Calculated properties

At the a photodiode's simulation (drift-diffusion, with HSE06's gap and AMSET on r2SCAN's bands) level, Bi12SnO20 [I23] shows a photodiode f_3dB of 0.94 GHz, a bandwidth-efficiency product of 0.94 GHz, a photocurrent density at saturation of 177.3 A/cm² and a photodiode quantum efficiency (QE) at 248 nm of 100 %.